Simulation summary

Within r2SCAN+rVV10, Li3BiTe3 in R-3 is found to have a volume of the conventional unit cell (hexagonal axes, 42 atoms) of 1203 Å³ and a volume per atom of 28.65 Å³. CuGa₅Se₈ in P4̄2m was studied in GGA-PBEsol, where its unit cell volume equals 324.0 Å³, its number of atoms in the cell equals 14 and its volume per atom equals 23.14 Å³. Cd₃MgTe₄ in P2₁/m was studied in MACE-MPA-0 (machine-learned potential), where its volume of the unit cell (16 atoms) equals 469.1 Å³. Within r2SCAN+rVV10, Na7InCl8 in P4/mmm is found to have a cell volume V (16 atoms) of 372.0 Å³. Within PET-OMat-S (machine-learned potential), ScTaPd6 in Cmmm is found to have a cell volume of 754.2 Å³ and a number of atoms in the cell of 48. double perovskite strontium yttrium tantalate was studied in HSE, where its unit cell volume equals 280.6 Å³ and its number of atoms in the cell equals 20. Within r2SCAN+rVV10, Ag3AsSe4 in Pmn21 is found to have a cell volume (Z = 2) of 394.2 Å³. Ga₂O₇Si₂ in C2/c was studied in r²SCAN, where its volume of the conventional unit cell equals 486.2 Å³ and its number of atoms in the cell equals 44. Within DFT-LDA, AlCuPt₂ in Pmmm is found to have a unit-cell volume of 53.21 Å³, a number of formula units Z of 1 and a volume per atom of 13.30 Å³. Within r²SCAN, Co₄Ga₃Hf in Im3̄m is found to have a unit cell volume of 201.6 Å³, a number of atoms in the cell of 16 and a volume per atom of 12.60 Å³. Within r2SCAN+D4, Br₄Hg₇ in P2/m is found to have a unit cell volume (11 atoms) of 353.3 Å³. CoSiTl in P2₁/m was studied in MACE-MPA-0 (machine-learned potential), where its unit cell volume equals 104.1 Å³ and its number of formula units Z equals 2. CuAuSn8 in C222 was studied in GGA-PBEsol, where its unit cell volume (20 atoms) equals 482.1 Å³. Within r²SCAN, CsKH2O2 in P1 is found to have a cell volume (6 atoms) of 101.1 Å³. Within rev-vdW-DF2, arsenic monosulfide in F4̄3m is found to have a unit cell volume (Z = 4) of 208.4 Å³ and a volume per atom of 26.05 Å³. Within PET-OMat-S (machine-learned potential), YAl2N3 in Cmc21 is found to have a cell volume (24 atoms) of 302.8 Å³. Ga₂SSe in P6̄m2 was studied in PBE+D3(BJ), where its volume of the conventional unit cell equals 182.8 Å³, its number of atoms in the cell equals 8 and its volume per atom equals 22.84 Å³. Within DFT-LDA, Sb4Se4TeS in P2/m is found to have a conventional cell volume of 259.2 Å³ and a number of atoms in the cell of 10. Within r2SCAN+U, CoNaO₄Ta in P1 is found to have a unit cell volume of 240.4 Å³ and a number of formula units Z of 3. tistarite (titanium(III) oxide) was studied in GGA-PBE, where its cell volume (hexagonal axes, Z = 6) equals 315.6 Å³. Within GGA-PBEsol, Zn4SeTe3 in P3m1 is found to have a unit cell volume of 212.5 Å³ and a number of formula units Z of 1. Within HSE06+D3(BJ), AsF₆O₂P in P1̄ is found to have a volume of the conventional unit cell (Z = 2) of 268.2 Å³. Within r²SCAN, CInIrY₂ in P4/mmm is found to have a unit-cell volume of 99.95 Å³ and a number of formula units Z of 1. Within r²SCAN, Ti4PdCu in P4/mmm is found to have a volume of the conventional unit cell of 93.89 Å³, a number of formula units Z of 1 and a volume per atom of 15.65 Å³.